| formula | space group | system | method | remark | result |
|---|---|---|---|---|---|
| La2AgCuO2S2 | P-4m2, No. 115 | - | r2SCAN meta-GGA | - | m_e* in the ab plane 0.38 m₀; m_e*[001] 0.54 m₀ |
| Bi2TeS2 | R3m, No. 160 | Pb replacing Bi, at (0, 0, 0.21) on Wyckoff site 3a, growth optimized to form this defect | r²SCAN+rVV10 with HSE06 band edges | - | defect formation energy at the valence band maximum (q = +3) 0.34 eV; defect formation energy at the valence band maximum (q = +2) 1.09 eV; defect formation energy at the valence band maximum (q = +1) 1.22 eV; defect formation energy at the valence band maximum (q = -1) 0.85 eV |
| WMoTe2Se2 | P-6m2, No. 187 | Se monovacancy | r²SCAN+rVV10 with HSE06 band edges | further charges may be stable | (−/0) level relative to the valence band maximum 0.85 eV; (−/0) level's depth below the conduction band minimum 0.21 eV |
| CsReBrCl3 | Ama2, No. 40 | - | r²SCAN+rVV10 | - | mean atomic volume 29.8 Å^3/atom |
| willemite-type Zn2GeO4 | - | Cu replacing Zn (site 1 of 2), on 1 of 12 sublattice sites | r2SCAN meta-GGA | - | substitution energy E_sub 2.52 eV |
| LaYSi3 | Cmcm, No. 63 | - | r2SCAN meta-GGA | - | formation enthalpy -0.78 eV/atom |
| LaAu9Sn2 | R-3m, No. 166 | - | r2SCAN meta-GGA | - | Drude plasma frequency 3.68 eV; root-mean-square Fermi velocity 4.93 ×10⁵ m/s; ρ_0 × λ 19.5 ×10⁻¹⁶ Ω m²; ω_p,min 3.48 eV; ω_p,max 4.05 eV; ρλ product along the best axis 17.1 ×10⁻¹⁶ Ω m² |
| FeBi2F8 | C2/m, No. 12 | - | PBEsol+U+SOC | - | highest spin magnetic moment among all atomic sites 3.798 μ_B; largest orbital moment magnitude on any atom 0.076 μ_B |
| CuAu(101) on Nb2O5(100) (B-type pentoxide structure) | - | - | r²SCAN+rVV10 | this method failed a lab check: a work of adhesion's change between two substrates | work of separation 0.85 J/m2; work of adhesion W_ad (at most 2γ_metal) 0.85 J/m2; equilibrium wetting angle θ_eq 113 degrees |
| amorphous silicon potassium phosphorus oxide (Si0.55K0.3P0.15O1.625) | - | - | r2SCAN meta-GGA | a learned potential made the glass | static dielectric constant ε_0 5.38 |
| Cr2GaN | P63/mmc, No. 194 | j: 0.5, double counting: fixed, bands: r2scan, kelvin: 600 | r²SCAN+DMFT at 600 K with J = 0.5 eV and a fixed double counting | - | magnetic-ion contribution to the states at the poorer edge of the DMFT gap (0 if there is no gap or a wide band sets it) 0.00 % |
| Mg4Zn4S7Se | P3m1 | +1.5% biaxial strain in the (10-10) plane | DFT (PBEsol) | - | mean atomic volume 21.6 Å^3/atom |